{"formula": "ilmenite-type ZnSiO3", "sg": "R-3", "xc": "HSE06", "volume of the conventional unit cell (hexagonal axes, 30 atoms) [Å³]": 269.1}
{"formula": "ZrSiC2", "sg": "P3m1", "xc": "LDA", "volume of the conventional unit cell [Å³]": 51.33, "number of formula units Z": 1}
{"formula": "K2In2Te3", "sg": "C2/m, No. 12", "xc": "r2SCAN+rVV10", "volume of the conventional unit cell [Å³]": 1043, "number of formula units Z": 4}
{"formula": "K2MnF5", "sg": "P-1, No. 2", "xc": "r2SCAN+U+rVV10", "volume of the conventional unit cell [Å³]": 248.6, "number of formula units Z": 2}
{"formula": "LaPdGe", "sg": "P63/mmc, No. 194", "xc": "r2SCAN", "volume of the conventional unit cell (6 atoms) [Å³]": 138.9}
{"formula": "Pb2Pt5O12", "sg": "R-3", "xc": "r2SCAN+rVV10", "volume of the conventional unit cell (hexagonal axes, 57 atoms) [Å³]": 858.4}
{"formula": "Y4Te4S", "sg": "I4/m, No. 87", "xc": "r2SCAN", "volume of the conventional unit cell (Z = 2) [Å³]": 542.3}
{"formula": "Li13Ni2N5", "sg": "P6/mmm", "xc": "r2SCAN", "volume of the conventional unit cell [Å³]": 216.2, "number of formula units Z": 1}
{"formula": "PbBi30TcSe40S8", "sg": "P1, No. 1", "xc": "r2SCAN+rVV10", "volume of the conventional unit cell [Å³]": 2367, "number of formula units Z": 1}
{"formula": "Zn4SeSTe2", "sg": "P2/m, No. 10", "xc": "PBEsol", "volume of the conventional unit cell (8 atoms) [Å³]": 158.3, "volume per atom [Å³]": 19.79}
{"formula": "Hf10Al6N", "sg": "P-31m, No. 162", "xc": "PET-OMat-S (machine-learned potential)", "volume of the conventional unit cell [Å³]": 320.7, "number of formula units Z": 1, "volume per atom [Å³]": 18.87}
{"formula": "Ni2NbO5", "sg": "Pbcn, No. 60", "xc": "HSE06", "volume of the conventional unit cell (Z = 8) [Å³]": 674.6}
{"formula": "SrPd2Bi", "sg": "Pmmn, No. 59", "xc": "PET-OMat-S (machine-learned potential)", "volume of the conventional unit cell [Å³]": 202.9, "number of atoms in the cell": 8, "volume per atom [Å³]": 25.36}
{"formula": "InNb3S6", "sg": "P-62m, No. 189", "xc": "r2SCAN", "volume of the conventional unit cell (10 atoms) [Å³]": 207.9}
{"formula": "LuSbO4", "sg": "I41/a", "xc": "MACE-MPA-0 (machine-learned potential)", "volume of the conventional unit cell [Å³]": 296.1, "number of atoms in the cell": 24, "volume per atom [Å³]": 12.34}
{"formula": "InGaAl2AsP2Sb", "sg": "Pm", "xc": "WC", "volume of the conventional unit cell (16 atoms) [Å³]": 394.8}